InP/MgS interface on a (110) In₀.₇₅Ga₀.₂₅P substrate / HSE06+SOC (remark: this method failed a lab check: barrier for electrons) / conduction band lineup (second layer measured from the first layer): 0.742 eV
Sc₄AsTe₃ (100) surface [I4/mmm], 8.5 Å thick / GGA-PBEsol / calculated band gap E_g: 0.00 eV
Mo₃NiB₃ [Cmcm] / r2SCAN meta-GGA / shear modulus of elasticity: 202 GPa / Young modulus: 501 GPa
Pt7Sn3 [C2/m], (100) surface, 15.2 Å film / r2SCAN meta-GGA / work function φ: 4.52 eV
Ca₃MoO₆ [P2₁/c] / r2SCAN meta-GGA / m_h at 6° to the (001) plane normal: 3.0 mₑ / hole effective mass along b: 8.5 mₑ / m* of holes at 6° from the a-axis: 12 mₑ
TlNi₂Se₂ [I4/mmm] / r2SCAN meta-GGA / density of states at the Fermi level with spin-orbit coupling: 0.54 per eV per atom
Nb₂Te₃ (100) surface [C2/m], 6.2 Å thick / DFT-LDA (remark: doubtful: it includes the strain energy of another functional's geometry) / γ_surf: 0.25 J/m2
Zr₄Cr₃C₂N₅ [R3m] / DFT-LDA / density of states within about 0.4 eV of the Fermi energy: 0.474 states/eV per atom / spin polarisation in the vicinity of the Fermi level: 29.17 % / max. atomic spin moment m_s: 2.244 μB
Ge₄SSe₃ [R3̄m] / GGA-PBEsol / heat of formation: -0.25 eV per atom
ScAu₅ (010) surface [C2/m], 8.1 Å thick / BLYP / density of states within about 0.2 eV of the Fermi energy: 0.510 states/eV per atom
Zr2PdAl6 [P-3m1] / r2SCAN meta-GGA / average QTAIM atomic volume of Zr: 16.4 Å^3 / average QTAIM atomic volume of Pd: 26.7 Å^3 / average QTAIM atomic volume of Al: 15.8 Å^3
La₃Y₁₃O₂₄ [C2] / r2SCAN meta-GGA / splitting of the top two valence bands: 0.07 eV
TiMo₅ [Cmmm] / r2SCAN meta-GGA / unscreened Drude plasma energy: 7.09 eV / minimum principal-axis bare plasma energy ħω_p,min: 7.00 eV / ħω of the lowest plasmon: 11.12 eV / plasmonic figure of merit −ε′/ε″ at 633 nm: 0.09 / fraction of incident sunlight absorbed by an opaque specimen: 33 % / visible transmittance T_vis at a film thickness of 10 nm: 14 %
Y₆RhZn₅ [Cmmm] / r2SCAN meta-GGA / reflectivity for light of wavelength 450 nm: 45 % / reflectivity for light of wavelength 550 nm: 45 % / reflectivity for light of wavelength 633 nm: 47 % / reflectivity for light of wavelength 650 nm: 47 %
Hf₆CN [P3̄1c] / r2SCAN meta-GGA (remark: metallic, and in good metals electrons carry most of the heat) / carrier thermal conductivity at 300 K according to the Wiedemann–Franz law: 5.3 W/m·K / B/G ratio: 2.04 / speed of longitudinal sound waves: 4.46 km/s / transverse wave speed c_T: 2.43 km/s / average sound velocity: 2.71 km/s / Θ_D: 309 K / minimum lattice thermal conductivity: 0.76 W/m·K
RaCa₄Te₅ [C2/m] / r2SCAN+rVV10 / splitting of the top two valence bands: 0.00 eV
Sc₃Ni₈Rh [R3m] / r2SCAN+SOC / spin magnetization μ₀M: 0.19 T
La₂PdN [Cmcm] / r2SCAN meta-GGA / heat of formation: -1.13 eV per atom
BaCo₂Ga₃Al₆ [P6/mmm] / r2SCAN meta-GGA (remark: metallic, and in good metals electrons carry most of the heat) / B/G ratio: 1.38 / speed of longitudinal sound waves: 6.00 km/s / transverse wave speed c_T: 3.65 km/s / average sound velocity: 4.03 km/s / Θ_D: 460 K / minimum lattice thermal conductivity: 1.1 W/m·K
Y3GaN [Pm-3m] / r2SCAN meta-GGA / C11: 202 GPa / C12: 41.1 GPa / C44: 65.9 GPa
CaPd₄As₃ [P4/mmm] / r2SCAN meta-GGA / L* (CIELAB colour): 72 / a* value: -4 / b* value: 6 / C* (CIELAB color): 7
Ti₂Ni₈IrPtAl₄ [P4/mmm] / r2SCAN meta-GGA / shear modulus of elasticity: 94 GPa / Young modulus: 243 GPa
Ga2SiGeO6 [P31m] / HSE06 hybrid DFT / a-axis lattice constant: 4.908 angstrom / unit cell dimension c: 5.760 angstrom / volumetric mass density: 4.646 g/cm³ / mean nearest-neighbour distance: 1.766 angstrom / shortest bond length from O to its first coordination sphere: 1.643 angstrom / maximum first-shell O–neighbour separation r_max: 1.944 angstrom
HfNb₂Si₂C₅ [P3m1] / HSE06 hybrid DFT / calculated band gap E_g: 0.00 eV
Cr₅Mn [Cmmm] / r2SCAN meta-GGA (remark: metallic, and in good metals electrons carry most of the heat) / B/G ratio: 0.75 / speed of longitudinal sound waves: 5.51 km/s / transverse wave speed c_T: 3.82 km/s / average sound velocity: 4.15 km/s / Θ_D: 522 K / minimum lattice thermal conductivity: 1.3 W/m·K
Pb₃Ge₅ [Amm2], biaxially strained by +2.25% in the (010) plane, cell otherwise fixed / PET-OMat-S (machine-learned potential) (remark: doubtful: it relaxed to a cell whose proportions differ from the given one's by over 8%) / min. optical phonon freq. at Γ (imag. as negative): 20.98 cm⁻¹
Fe₃ZnN [R3̄m] / r2SCAN meta-GGA / calculated band gap E_g: 0.00 eV
Na₄Tl₄Al₆Si₆O₂₄BrF (101̄) surface [P2] / r2SCAN meta-GGA (remark: perhaps lowered by a distortion) / γ_surf: 1.06 J/m2
Rb₂GeCl₅F [I4mm] / r2SCAN+rVV10 / E_hull: 21 meV per atom / cohesive energy: 3.37 eV per atom / volumetric mass density: 3.19 g/cm³
MgAu₅Bi [P4/mmm] / r2SCAN meta-GGA / orbital-resolved DOS at E_F for Au 5d (eV⁻¹ per Au atom): 0.080 / orbital-resolved DOS at E_F for Bi 6s (eV⁻¹ per Bi atom): 0.016 / orbital-resolved DOS at E_F for Bi 6p (eV⁻¹ per Bi atom): 0.59
Ta₂Rh₂Au [P4/mbm] / r2SCAN meta-GGA / V_zz at the Ta nucleus: 21.3 ×10²¹ V/m² / quadrupole asymmetry parameter for tantalum: 0.46 / modulus of the tantalum nuclear quadrupole coupling e²Qq/h: 1636 MHz / highest ν_NQR(Ta): 343 MHz / V_zz at the Rh nucleus: 3.80 ×10²¹ V/m² / quadrupole asymmetry parameter for rhodium: 0.16
Fe₂PdAl₂B₂ [Cmmm], neutral point defect Fe_Al, supercell of 35 atoms / HSE06 hybrid DFT / density of states within about 0.4 eV of the Fermi energy: 0.190 states/eV per atom / spin polarisation in the vicinity of the Fermi level: 2.73 % / M_tot per cell: 21.99 μB / max. atomic spin moment m_s: 3.121 μB